First-principles data

bismuthyl fluoride (P4/nmm, #129)
functional: DFT (PBE)
cell volume (Z = 6): 322.6 Å³

Li<sub>2</sub>SrSnSe<sub>4</sub> (lithium strontium tin selenide) (I-42m, #121)
functional: DFT (r2SCAN)
volume of the conventional unit cell (16 atoms): 411.3 Å³

CaIr<sub>2</sub>Ge<sub>2</sub> (calcium iridium germanide) (I4/mmm, #139)
functional: DFT (PBE)
volume of the conventional unit cell (Z = 2): 183.5 Å³

Ag<sub>2</sub>CuSn intermetallic (P2<sub>1</sub>/m, #11)
functional: MACE-MPA-0 (machine-learned potential)
cell volume V: 142.6 Å³
number of formula units Z: 2

MgTiAg<sub>4</sub> intermetallic (Cmmm, #65)
functional: r2SCAN+SOC
unit cell volume: 205.0 Å³
number of formula units Z: 2

orthorhombic PtSi (Pnma)
functional: DFT (PBEsol)
cell volume V (Z = 4): 119.1 Å³

RhAl3S6 (R-3)
functional: r2SCAN+D3(BJ)
unit cell volume (hexagonal axes, Z = 3): 516.3 Å³

KCu<sub>2</sub>VSe<sub>4</sub> (potassium copper vanadium selenide) (Ama2, #40)
functional: DFT (PBE)
unit-cell volume: 822.4 Å³
number of formula units Z: 4
volume per atom: 25.70 Å³